Calculated properties

Within r2SCAN meta-GGA, YInGaSn (Pmmm) is found to have a stiffness coefficient c11 of 114 GPa, a stiffness coefficient c12 of 42.8 GPa, a stiffness coefficient c13 of 44.8 GPa, a stiffness coefficient c22 of 94.9 GPa, a stiffness coefficient c23 of 55.0 GPa and a stiffness coefficient c33 of 95.7 GPa.